Simulation summary

## Sc3IrGa3 (C2/m)
r2SCAN results
unit cell volume: 527.5 Å³
number of formula units Z: 4

## chalcopyrite SnZnSb2
SCAN results
unit cell volume (16 atoms): 498.0 Å³
volume per atom: 31.13 Å³